Computed values

| Crystal | Symmetry | Theory | Result |
|---|---|---|---|
| Zn5In2S8 | #119 | DFT (r2SCAN) | average Zn vibrational frequency ωav 145 cm⁻¹; average In vibrational frequency ωav 128 cm⁻¹; average S vibrational frequency ωav 262 cm⁻¹ |
| V4MoS8 | P63/mmc | DFT (r2SCAN) | mean vibrational frequency 280 cm⁻¹; Debye characteristic temperature from the first moment of the phonon spectrum 538 K; largest phonon band gap 0 cm⁻¹; vibrational zero-point energy 52.2 meV per atom; mass-specific isochoric heat capacity at 298 K 0.495 J/g·K |
| BaBiAsO6 | #149 | DFT (r2SCAN) | average Ba vibrational frequency ωav 93 cm⁻¹; average Bi vibrational frequency ωav 156 cm⁻¹; average As vibrational frequency ωav 291 cm⁻¹; average O vibrational frequency ωav 439 cm⁻¹ |
| BaHgO2 | R-3m | DFT (r2SCAN) | average Ba vibrational frequency ωav 98 cm⁻¹; average Hg vibrational frequency ωav 86 cm⁻¹; average O vibrational frequency ωav 352 cm⁻¹ |
| AgZnGaF6 | P-31c | DFT (r2SCAN) | average Ag vibrational frequency ωav 81 cm⁻¹; average Zn vibrational frequency ωav 187 cm⁻¹; average Ga vibrational frequency ωav 252 cm⁻¹; average F vibrational frequency ωav 300 cm⁻¹ |
| AgCrP2Se6 | #5 | r²SCAN+rVV10 | average Ag vibrational frequency ωav 56 cm⁻¹; average Cr vibrational frequency ωav 213 cm⁻¹; average P vibrational frequency ωav 373 cm⁻¹; average Se vibrational frequency ωav 142 cm⁻¹ |
| YTiO3F | C2/m | DFT (r2SCAN) | average Y vibrational frequency ωav 186 cm⁻¹; average Ti vibrational frequency ωav 327 cm⁻¹; average O vibrational frequency ωav 442 cm⁻¹; average F vibrational frequency ωav 259 cm⁻¹ |
| Ba5Ru2O10 | #20 | DFT (r2SCAN) | average Ba vibrational frequency ωav 98 cm⁻¹; average Ru vibrational frequency ωav 253 cm⁻¹; average O vibrational frequency ωav 363 cm⁻¹ |
| Mn4Al13Si4 | #216 | DFT (r2SCAN) | average Mn vibrational frequency ωav 247 cm⁻¹; average Al vibrational frequency ωav 245 cm⁻¹; average Si vibrational frequency ωav 319 cm⁻¹ |
| Sb2Si3O9 | #176 | r²SCAN+rVV10 | average Sb vibrational frequency ωav 167 cm⁻¹; average Si vibrational frequency ωav 593 cm⁻¹; average O vibrational frequency ωav 497 cm⁻¹ |
| Zr5AgSn3 | #193 | DFT (r2SCAN) | average Zr vibrational frequency ωav 148 cm⁻¹; average Ag vibrational frequency ωav 92 cm⁻¹; average Sn vibrational frequency ωav 131 cm⁻¹ |
| K2PtAs2 | Cmcm | r²SCAN+rVV10 | average K vibrational frequency ωav 109 cm⁻¹; average Pt vibrational frequency ωav 87 cm⁻¹; average As vibrational frequency ωav 149 cm⁻¹ |